First-principles data

We ran MEAM (force field) on the (11-20) surface of Co3Cu5 (R-3m) (4.9 Å film) and found that its surface formation energy is 1.60 J/m².

When K2LiCoCl6 (P-3m1) is calculated with HSE06 hybrid DFT, the calculated Eg^dir is 3.52 eV and the calculated Eg (with SOC) is 3.26 eV.